{"compound": "Cd(0001) coating on Al₂O₃(0001) (corundum structure)", "method": "r²SCAN+rVV10", "equilibrium interfacial distance d_0 [angstrom]": 2.28}